Calculated properties

## vanadium oxytrifluoride in Cc
r2SCAN+rVV10 results
cell volume (20 atoms): 237.6 Å³
volume per atom: 11.88 Å³

## Al3 Ni1 Sc2 in R-3m
TM results
cell volume (hexagonal axes, 18 atoms): 295.9 Å³